DFT results

GaAl2As3 in I-4m2, #119 by GFN1-xTB (tight binding) => unit cell volume 269.3 Å³, number of formula units Z 2
LuCu2ScS4 in P3m1 by r2SCAN meta-GGA => unit cell volume (Z = 1) 149.9 Å³, volume per atom 18.74 Å³
YGe2SbSe6 in R3, #146 by rev-vdW-DF2 => unit cell volume (hexagonal axes, 30 atoms) 816.0 Å³
CsRbCu4V2S8 in Pm, #6 by r²SCAN+rVV10+SOC => unit cell volume 364.1 Å³, number of formula units Z 1